Computed values

Q: What does r2SCAN + SOC give for ordered Cs0.5Rb0.5CaP (P4mm, tetragonal)?
A: The r2SCAN band gap with spin-orbit coupling is 2.08 eV.